## VOF2 (space group Cc)
r2SCAN+U results
Curie temperature: 16 K
magnetic ordering temperature in the mean-field approximation: 121 K
Curie–Weiss temperature: 65 K
spin wave (SW) bandwidth W<sub>SW</sub>: 128 meV
spin-wave exchange stiffness D: 55 meV Å²
exchange stiffness: 0.15 pJ/m

## CBrN (space group Pmmn, #59), (010) biaxial strain, ε = +0.8%
r2SCAN+D3(BJ) results
calculated E<sub>g</sub>: 5.4 eV

## HfTiB<sub>4</sub> (space group P6/mmm, #191)
r²SCAN results
net magnetic moment μ: 0.0 Bohr magnetons per atom

## InSbS (space group P2<sub>1</sub>/m, #11)
r²SCAN results
mean Sb-site bond distance (CN = 3): 2.839 angstrom

## TlCdRhCl<sub>6</sub> (space group P312, #149)
PBEsol+DMFT results
maximum long-time d-shell magnetic moment in the paramagnetic phase: 0.022 μ_B
largest equal-time local magnetic moment of any d shell: 1.092 μ_B

## Cs<sub>2</sub>KUCl<sub>6</sub> (space group Fm-3m, #225)
r2SCAN+U results
electron density-of-states effective mass: 0.32 m₀
300 K effective density of conduction-band states N<sub>C</sub>: 4.6e+18 cm^-3
splitting between the lowest CB and the next like-spin CB: 0.19 eV
opposite-spin CB edge relative to the overall CB minimum: 0.04 eV
hole density-of-states effective mass: 26 m₀
effective density of states at the valence band edge at 300 K: 3.4e+21 cm^-3

## IrRhNi<sub>2</sub>Al<sub>4</sub> (space group P4/mmm, #123), (110) facet, t<sub>film</sub> = 4.1 Å
r²SCAN results
γ<sub>surf</sub>: 2.0 J/m²

## InSnS<sub>2</sub> (space group P-1, #2)
r2SCAN+rVV10 results
E(VB) − E(VB−1): 0.42 eV

## MgIrAl<sub>5</sub> (space group P4/mmm, #123)
r²SCAN results
average Bader volume of Mg: 5.7 Å³
average Bader volume of Ir: 41.5 Å³
average Bader volume of Al: 14.3 Å³

## SrLaAsTe (space group R3m, #160)
r2SCAN+rVV10 results
bulk modulus K: 50 GPa

## Al<sub>5</sub>Sb<sub>3</sub>Te<sub>3</sub> (space group Pmm2, #25), (001) biaxial strain, ε = +0.5%
PBEsol results
energy relative to the unstrained structure: 0.318 meV per atom
mean biaxial stress (tension positive): 0.337 GPa

## CuHg<sub>2</sub>AlTe<sub>4</sub> (space group I-42m, #121), temperature: 300, grain: 50
Boltzmann equation in r2SCAN+rVV10 results
direction-averaged lattice contribution to the thermal conductivity at 300 K from Boltzmann transport theory at the r2SCAN level: 1.43 W/m·K
smallest principal value of the lattice thermal conductivity tensor at 300 K from the Boltzmann transport equation with r²SCAN: 0.95 W/m·K
highest-to-lowest directional ratio of lattice thermal conductivity κ<sub>l</sub> at 300 K obtained by solving the BTE with r2SCAN force constants: 1.76
mean relative spectral width of the phonon modes at 300 K from Boltzmann transport theory at the r²SCAN level: 4.06 %
wave-like tunneling fraction of the lattice thermal conductivity at 300 K from the Boltzmann transport equation with r2SCAN: 5.71 %
average lattice thermal conductivity at 300 K for a grain size of 50 nm (r2SCAN+rVV10): 0.900 W/m·K